{"formula": "Li2UGeSe4", "sg": "P2/m, #10", "xc": "r2SCAN", "mean Bader charge (Li) [e]": 0.91, "mean Bader charge (U) [e]": 1.95, "mean Bader charge (Ge) [e]": 0.78, "mean Bader charge (Se) [e]": -1.14}
{"formula": "glassy La2Si2O7", "case": "antisite silicon on the oxygen site (Si_O), site-averaged", "xc": "HSE06", "remark": "this method missed its lab check; a learned potential made the glass; only 2 of 6 sites gave a value", "vertical level above valence band (charge +2 to +1) [eV]": 5.64, "vertical level below conduction band (charge +2 to +1) [eV]": 0.10}
{"formula": "Zr2Co6B", "sg": "Fm-3m, #225", "xc": "r2SCAN", "nearest neighbours (Co–B) [Å]": 1.96, "nearest neighbours (Zr–Co) [Å]": 2.66}
{"formula": "CuIn4", "sg": "P4/mmm", "xc": "r2SCAN", "unscreened plasma energy of free electrons [eV]": 7.81, "least unscreened plasma energy over polarisations [eV]": 7.74, "lowest plasmon [eV]": 11.49, "plasmonic quality −ε1/ε2 at 633 nm": 1.4, "sunlight absorbed by an opaque piece [%]": 17, "daylight through a 10 nm film [%]": 16}
{"formula": "Y5ZnAl4", "sg": "P4/mmm, #123", "xc": "r2SCAN", "volume [Å³ per atom]": 23.2}
{"formula": "TaN (110)/ML SnSe contact", "xc": "r2SCAN+rVV10", "remark": "the sheet didn't stay whole", "unrelaxed work of separation [J/m²]": 3.79}
{"formula": "FeAs2", "sg": "Pnnm", "xc": "HSE06 + spin-orbit coupling", "undoped Seebeck coefficient (b, 900 K) [μV/K]": 706}
{"formula": "δ-bismuth triborate", "case": "evaluated at temperature T = 300 K", "xc": "r2SCAN", "lattice thermal conductivity [W/(m K)]": 5.1, "isotopically pure lattice thermal conductivity [W/(m K)]": 5.2, "lattice thermal conductivity in 100 nm grains [W/(m K)]": 4.1, "lattice thermal diffusivity [mm²/s]": 2.0, "isochoric heat capacity [MJ/(m³ K)]": 2.53, "heat capacity weighted anharmonic linewidth percent of frequency": 1.1}
{"formula": "Ni7AgIn4", "sg": "Imm2, #44", "xc": "r2SCAN", "lattice constant a [Å]": 4.330, "lattice constant b [Å]": 10.56, "lattice constant c [Å]": 7.527, "density [g/cm³]": 9.433, "mean distance to the nearest neighbour [Å]": 2.513, "shortest distance from Ni to its first shell of neighbours [Å]": 2.411}
{"formula": "Ba2ZnBiSb", "sg": "Cmc21, #36", "case": "positive charge carriers (holes)", "xc": "HSE06 + spin-orbit coupling", "Seebeck coefficient at 600 K (doping 1e+18 per cm³) [μV/K]": 152, "Seebeck coefficient at 600 K (doping 1e+19 per cm³) [μV/K]": 262, "Seebeck coefficient at 600 K (doping 1e+20 per cm³) [μV/K]": 125}
{"formula": "Ba4Sb2O9", "sg": "P63/mmc, #194", "xc": "HSE06", "electronic permittivity": 3.38, "refractive index": 1.84, "birefringence": 0.027, "reflectance below the gap": 0.087, "electronic polarisability [Å³ per formula unit]": 27.9}
{"formula": "Ba2ZnN2 (001) (I4/mmm) on Ge (100) (Fd-3m)", "xc": "r2SCAN+rVV10", "shortest distance across [Å]": 1.97, "interface dipole [eV]": -3.30}